HISS predicts that CH7N7O4 in Pc (-2% biaxial strain in the (001) plane) has a calculated band gap of 4.23 eV.
HSE06 gives chalcopyrite BeSiAs2 in I-42d a calculated band gap of 1.65 eV.
HSE06 gives the (100) face of In5Sn6 in C2/m (9.1 Å film) a calculated band gap of 0.00 eV.
HSE06+D3 predicts that cubic boron arsenide has a calculated band gap of 1.79 eV. Experimentally, it has a band gap of 1.82 eV (zincblende).
HSE06 gives Mg2HfTiN4 in P2/m a calculated band gap of 1.56 eV.
r²SCAN predicts that Mn2IrPd2Cu in P-4m2 has a calculated band gap of 0.00 eV.
r²SCAN predicts that La3Mo2N6 in I4/mmm has a calculated band gap of 0.00 eV.
r2SCAN+U predicts that Ba2UO4 in Pbam has a calculated band gap of 0.87 eV.
r²SCAN gives PGaSO6 in P312 a calculated band gap of 1.20 eV.
HSE06 gives Cs2Li2TiTe4 in C222 a calculated band gap of 1.98 eV.
r²SCAN gives CaMgS2 in P4/mmm a calculated band gap of 2.82 eV.
PBEsol gives ordered Cd0.25Hg0.25Zn0.5Te in P-42m a calculated band gap of 0.41 eV.
PBEsol gives CaZnGe in P6_3/mmc a calculated band gap of 0.00 eV.
HSE06 gives Fr2KMnF6 in I4/mmm a calculated band gap of 3.58 eV.
PBEsol gives ordered In0.6Al0.4P0.6Sb0.4 in Imm2 (-1% uniaxial strain along [100]) a calculated band gap of 0.45 eV.
HSE06 gives a configurationally random alloy of CaSn0.75Ru0.25O3 in Pnma a calculated band gap of 1.59 eV.